First-principles data

Formula & Method & Remark & ΔV$_{T}$ [V] & Change in thickness on adding the layer [angstrom] & Energy per cation with respect to the bulk crystalline oxide [eV] \\
\hline
amorphous-SiO$_{2}$/mostly crystalline HfO$_{2}$ interface with an oxide layer of In and Li in a 50:50 ratio at a dose of 3.6×10¹⁴ cations per cm² & r2SCAN meta-GGA & a learned potential made the glass; this method failed its lab check & -0.477 & 0.856 & -0.112 \\